Computed values

Task: estimate the PBEsol result for ZnGa2 in C2/m.
Answer: conventional cell volume 99.06 Å³ and number of atoms in the cell 6